First-principles data

r²SCAN gives LaCu₂GaGe [P4/nmm] a field gradient Vzz (La) of 6.07 ×10²¹ V/m², a field gradient's asymmetry (La) of 0.00, a quadrupole coupling size (La) of 30.2 MHz, a highest NQR line (La) of 6.48 MHz, a field gradient Vzz (Ga) of -5.86 ×10²¹ V/m² and a field gradient's asymmetry (Ga) of 0.00. r²SCAN+rVV10 with HSE06 band edges predicts that rhombohedral Ga₂O₃(0001) contacted by hexagonal WN(0001) (remark: this method failed a lab check: a barrier's change between two metals on one substrate) has an electron barrier of -0.12 eV and a hole barrier of 4.76 eV. HSE06 + spin-orbit coupling predicts that electrons in the conduction band of RbNa₂BO₃ [Pmmn] has a Seebeck coefficient at 600 K (doping 1e+18 per cm³) of -485 μV/K, a Seebeck coefficient at 600 K (doping 1e+19 per cm³) of -290 μV/K and a Seebeck coefficient at 600 K (doping 1e+20 per cm³) of -118 μV/K. r²SCAN predicts that CaLa₅Al₃ [P6₃/mcm] has a reflectance (450 nm) of 61 %, a reflectance (550 nm) of 61 %, a reflectance (633 nm) of 62 % and a reflectance (650 nm) of 62 %. r²SCAN gives Y₂FeC₂ [C2/m] (spin-restricted) a computed band gap of 0.00 eV. r²SCAN gives LaNiCuGa [R3m] a volume of 18.9 Å³/atom. r²SCAN predicts that Zn₅Ga₃ [I4̄m2] has a wavelength (dip in reflectance) of 570 nm and a reflectance (dip in reflectance) of 82 %. r²SCAN+rVV10 shifted to the HSE06 gap predicts that C19H19FeN [P21] has an onset of direct absorption at 1 per μm of 4.57 eV, a computed onset above band gap of 0.10 eV, an onset of direct absorption at 10 per μm of 4.62 eV, a direct absorption at 589 nm of 0.00 per μm and an efficiency of an ideal solar cell 0.5 μm thick by direct absorption of 0.0 %. r²SCAN gives Sr₂GaO₃Cl [P4/nmm] a bulk over shear modulus of 1.52, a longitudinal sound speed of 5.18 km/s, a transverse sound speed of 3.07 km/s, a mean sound speed of 3.40 km/s, a Debye temperature of 404 K and a minimum lattice thermal conductivity of 1.0 W/(m K). r²SCAN+U+rVV10 shifted to the HSE06 gap predicts that BiFe2Cl8 [C2/m] has a refractive index at 589 nm (at 18° from c) of 1.82, a refractive index at 589 nm (along b) of 1.99 and a refractive index at 589 nm (at 25° from a) of 2.02. PBEsol gives ordered In₀.₂₅Ga₀.₅Al₀.₂₅P [P3m1] (remark: doubtful) a lattice thermal conductivity along the c axis at 300 K of 23.08 W/(m K). r²SCAN predicts that Na4Au2SbP [Amm2] has an electron density of states mass of 0.36 m_e, an effective density of conduction states at 300 K of 5.5e+18 per cm³, a distance to the next conduction band of 0.36 eV, a hole mass of 0.45 m_e, a hole density of states mass of 0.83 m_e and an effective density of valence states at 300 K of 1.9e+19 per cm³.